DFT results

orthorhombic B4 Cr1 Sc1 (Pbam) was studied in DFT-r2SCAN, where its electronic DOS at the Fermi energy equals 0.042 per eV per atom.